Simulation summary

compound; space group; theory; result
ScBiO4; C2/c; HSE06; cell volume V (Z = 4) 286.8 Å³
KInP2S7; C2, no. 5; LDA; "unit cell volume 511.2 Å³; number of atoms in the cell 22"
Ag2CdHfS2Te2; Fmm2, no. 42; PBEsol; volume of the unit cell (32 atoms) 879.5 Å³
CaZnOTe; P63mc; SevenNet-0+D3(BJ) (machine-learned potential); "cell volume 169.2 Å³; number of atoms in the cell 8"
AgFeMo2O8; P2/c, no. 13; r2SCAN+U; "conventional cell volume (Z = 2) 284.9 Å³; volume per atom 11.87 Å³"
ordered In0.25Ga0.25Al0.5Sb0.5As0.5; Cm, no. 8; r2SCAN+D3(BJ)-ATM; conventional cell volume (16 atoms) 432.4 Å³
CrRh; Cmmm, no. 65; MACE-MPA-0 (machine-learned potential); "volume of the conventional unit cell 104.7 Å³; number of formula units Z 4"
CdHfF6; P3, no. 143; SevenNet-l3i5 (machine-learned potential); "unit cell volume 424.9 Å³; number of atoms in the cell 24; volume per atom 17.70 Å³"
KSr2GdTe4; I4/mmm, no. 139; r2SCAN+rVV10; "volume of the unit cell 572.6 Å³; number of atoms in the cell 16"
Rb3Te2S; P-62m, no. 189; r2SCAN+rVV10; unit cell volume (12 atoms) 505.3 Å³
Ga6NSb5; Cm, no. 8; PBE+D3; unit cell volume (Z = 2) 626.5 Å³
ordered Mg0.5Cd0.5S; I-42d, no. 122; r2SCAN; "unit cell volume (16 atoms) 383.4 Å³; volume per atom 23.96 Å³"